Computed values

We ran r²SCAN, on the structure from HSE06, of the electrons alone, at long wavelengths on Zn2Ge3O8 in P4_332 and found that its refractive index from the r2SCAN meta-GGA is 1.915 and its birefringence Δn (r2SCAN) is 0.000.